Computed values

Within HSE, Sn6PdSe2 (P-62m) is found to have a unit cell volume (9 atoms) of 227.1 Å³.